We ran r2SCAN+U on the indium chromium oxide In₂Cr₃O₈ in C2/m and found that its In 5s orbital occupancy per atom is 0.6, its DOS-weighted average of E − E_F over occupied In 5s states is -5.87 eV, its In 5p orbital occupancy per atom is 0.7, its DOS-weighted average of E − E_F over occupied In 5p states is -4.49 eV, its Cr 3d orbital occupancy per atom is 4.0 and its DOS-weighted average of E − E_F over occupied Cr 3d states is -2.59 eV.

We ran r2SCAN on the scandium gallium germanide ScGaGe in Cmmm and found that its Ge 4s orbital occupancy per atom is 1.4, its DOS-weighted average of E − E_F over occupied Ge 4s states is -8.44 eV, its Ge 4p orbital occupancy per atom is 2.8 and its DOS-weighted average of E − E_F over occupied Ge 4p states is -3.13 eV.

When AmSi₂O₂N₂ in P1 is calculated with r2SCAN, the O 2p orbital occupancy per atom is 4.9, the mean energy of the filled oxygen 2p states measured from the valence band edge is -6.30 eV, the N 2p orbital occupancy per atom is 4.5 and the mean energy of the filled nitrogen 2p states measured from the valence band edge is -7.13 eV.

When the cesium rubidium copper phosphide CsRbCuP in P2₁/m is calculated with r2SCAN+rVV10, the P 3p orbital occupancy per atom is 4.7 and the mean energy of the filled phosphorus 3p states measured from the valence band edge is -1.79 eV.